* tetragonal AuBr2Cs in I4/mcm: r²SCAN+rVV10 mass density 5.54 g/cm^3, cohesive energy of the solid 2.98 eV per atom
* orthorhombic BaZn5 in Cmcm, spin-restricted: r²SCAN mass density 6.54 g/cm^3, cohesive energy of the solid 1.83 eV per atom, electronic density of states at the Fermi level N(EF) 0.37 per eV per atom
* triclinic CsI2O3 in P-1: r²SCAN+rVV10 mass density 4.62 g/cm^3, energy above the convex hull of competing phases 59 meV per atom, cohesive energy of the solid 2.89 eV per atom
* monoclinic AsH2Rb in C2: r²SCAN+rVV10 mass density 2.94 g/cm^3, energy above the convex hull of competing phases -14 meV per atom, cohesive energy of the solid 2.45 eV per atom
* tetragonal OSU in P4/nmm: r²SCAN mass density 9.52 g/cm^3, cohesive energy of the solid 6.58 eV per atom; vs experimental value: density 9.644 g/cm³ (tetragonal)
* orthorhombic CaCo2O5Sr in Pmmm: r²SCAN mass density 5.05 g/cm^3, cohesive energy of the solid 5.16 eV per atom
* orthorhombic MnO6SrTc2 in Imm2: r²SCAN+U mass density 6.17 g/cm^3, energy above the convex hull of competing phases 56 meV per atom
* Ba2NiF6 in I4/mmm: r²SCAN+U mass density 5.54 g/cm^3, energy above the convex hull of competing phases 0 meV per atom
* Gd2HfO5 in Cmcm: r²SCAN mass density 7.42 g/cm^3, energy above the convex hull of competing phases 48 meV per atom, cohesive energy of the solid 7.30 eV per atom
* orthorhombic F5LiMn in Pmmn: r²SCAN+rVV10 mass density 3.14 g/cm^3, energy above the convex hull of competing phases 22 meV per atom, cohesive energy of the solid 4.17 eV per atom
* KIn4Cl5 in Immm: r²SCAN+rVV10 mass density 3.59 g/cm^3, energy above the convex hull of competing phases 94 meV per atom, cohesive energy of the solid 3.00 eV per atom
* CuPt-ordered AsIn2Sb: r²SCAN+rVV10 mass density 5.64 g/cm^3, energy above the convex hull of competing phases 27 meV per atom, cohesive energy of the solid 3.03 eV per atom, electronic density of states at the Fermi level N(EF) 0.01 per eV per atom
* Mo4SiP3 in P-6m2: r²SCAN mass density 7.22 g/cm^3, energy above the convex hull of competing phases 31 meV per atom, cohesive energy of the solid 5.28 eV per atom, electronic density of states at the Fermi level N(EF) 0.46 per eV per atom
* tetragonal NdScSi in I4/mmm: PBE mass density 4.92 g/cm^3, energy above the convex hull of competing phases 9 meV per atom, electronic density of states at the Fermi level N(EF) 0.90 per eV per atom
* hexagonal B2PRe2 in P63/mmc: PBE mass density 12.70 g/cm^3, energy above the convex hull of competing phases 106 meV per atom, cohesive energy of the solid 6.63 eV per atom, electronic density of states at the Fermi level N(EF) 0.27 per eV per atom
* rhombohedral SbTe2Tl in R-3m: r²SCAN+rVV10 mass density 7.15 g/cm^3, energy above the convex hull of competing phases 20 meV per atom, cohesive energy of the solid 2.76 eV per atom
* tetragonal HgNa2Se4Sn in I-4: r²SCAN+rVV10 mass density 4.74 g/cm^3, cohesive energy of the solid 2.89 eV per atom
* RbK4Cl5 in P4/m: r²SCAN+rVV10 mass density 2.61 g/cm^3, energy above the convex hull of competing phases 27 meV per atom, cohesive energy of the solid 3.37 eV per atom
* AcGaN in C2/m: r²SCAN+rVV10 mass density 8.28 g/cm^3, cohesive energy of the solid 4.78 eV per atom, electronic density of states at the Fermi level N(EF) 0.263 per eV per atom
* monoclinic AsCl6KTl2 in C2/m: r²SCAN+rVV10 mass density 4.07 g/cm^3, energy above the convex hull of competing phases 34 meV per atom, cohesive energy of the solid 2.93 eV per atom
* Ba2AuN in Pbcm: r²SCAN+rVV10 mass density 7.85 g/cm^3, energy above the convex hull of competing phases 15 meV per atom, cohesive energy of the solid 3.97 eV per atom, electronic density of states at the Fermi level N(EF) 0.00 per eV per atom
* trigonal ClSZr in P3m1: r²SCAN+rVV10 mass density 3.96 g/cm^3, energy above the convex hull of competing phases 171 meV per atom, cohesive energy of the solid 5.27 eV per atom, electronic density of states at the Fermi level N(EF) 0.61 per eV per atom
* Sr2Y2CuGa3 in Pmm2: r²SCAN mass density 4.82 g/cm^3, energy above the convex hull of competing phases 86 meV per atom, cohesive energy of the solid 3.48 eV per atom, electronic density of states at the Fermi level N(EF) 0.63 per eV per atom
* orthorhombic Cs3Pd6Se6Te2 in Amm2: r²SCAN mass density 5.33 g/cm^3, energy above the convex hull of competing phases 55 meV per atom, cohesive energy of the solid 3.43 eV per atom, electronic density of states at the Fermi level N(EF) 0.37 per eV per atom
* rhombohedral AcBa2NbO6 in R-3: r²SCAN mass density 6.83 g/cm^3, cohesive energy of the solid 6.35 eV per atom
* Ta2VRu3 in P2/m: PBE mass density 12.93 g/cm^3, cohesive energy of the solid 7.26 eV per atom, electronic density of states at the Fermi level N(EF) 0.97 per eV per atom
* NaPa4 in P4/nmm: r²SCAN mass density 11.51 g/cm^3, cohesive energy of the solid 5.08 eV per atom, electronic density of states at the Fermi level N(EF) 2.025 per eV per atom
* cubic HfOs2Ta in Fm-3m: PBE mass density 18.38 g/cm^3, energy above the convex hull of competing phases 45 meV per atom, cohesive energy of the solid 8.26 eV per atom, electronic density of states at the Fermi level N(EF) 0.90 per eV per atom
* orthorhombic CoFeGe4Mn4 in Pmm2: r²SCAN mass density 7.23 g/cm^3, cohesive energy of the solid 3.92 eV per atom, electronic density of states at the Fermi level N(EF) 0.448 per eV per atom
* rhombohedral Ba3NiCmO6 in R-3c: r²SCAN mass density 7.61 g/cm^3, cohesive energy of the solid 5.49 eV per atom, electronic density of states at the Fermi level N(EF) 0.505 per eV per atom
* monoclinic As2BLi in Pm, spin-restricted: r²SCAN mass density 4.14 g/cm^3, cohesive energy of the solid 3.62 eV per atom
* rhombohedral CaF6Si in R-3, spin-restricted: r²SCAN mass density 2.80 g/cm^3, cohesive energy of the solid 5.27 eV per atom; vs experimental value: CaF6Si (phase not stated): density 2.66 g/cm³ (291 K)